Compound  Symmetry  Functional  Result
tetragonal LiAgCl2  P4/mmm, #123  PBE  cell volume (4 atoms) 82.82 Å³
rhombohedral HBO2 (metaboric acid)  R-3m, #166  r2SCAN+U  cell volume (hexagonal axes) 66.24 Å³; number of formula units Z 3; volume per atom 5.520 Å³
trigonal Ga2InAs2Sb  P3m1, #156  PET-OMAD-S (machine-learned potential)  cell volume (Z = 2) 317.5 Å³; volume per atom 26.46 Å³
monoclinic Ba3Pt2Zn4  C2/m, #12  r2SCAN  cell volume (18 atoms) 471.4 Å³; volume per atom 26.19 Å³